DFT results

- KGeON (010) surface (Pca2_1), outermost layer K, subsurface O: DFT-r2SCAN isotropic part of the surface stress tensor (positive for tension) 0.9 N/m
- CuSeO3 (P-1), (010) surface, ending in O over O and Cu: DFT-r2SCAN isotropic part of the surface stress tensor (positive for tension) 0.0 N/m
- AgHg2GaS4 (001) surface (I-42m), outermost layer a half layer of Hg, subsurface 2 S: DFT-r2SCAN isotropic part of the surface stress tensor (positive for tension) 0.1 N/m
- Pd3Ge (130) surface (Cmcm), outermost layer Ge, subsurface Pd: DFT-r2SCAN isotropic part of the surface stress tensor (positive for tension) 2.2 N/m
- Sr3AlSb3 (Cmce), (100) surface, ending in 2 Sr over 2 Sb: r2SCAN+rVV10 isotropic part of the surface stress tensor (positive for tension) 0.5 N/m
- YSn2 (021) surface (Cmcm), outermost layer Sn, subsurface Sn and Y: DFT-r2SCAN isotropic part of the surface stress tensor (positive for tension) 1.0 N/m
- stannite-type Cu2ZnSiTe4 (001) surface, outermost layer a half layer of Cu, subsurface 2 Te: r2SCAN+rVV10 isotropic part of the surface stress tensor (positive for tension) 0.0 N/m
- In2F3 (20-1) surface (C2/m), outermost layer F, subsurface In: DFT-r2SCAN isotropic part of the surface stress tensor (positive for tension) -0.4 N/m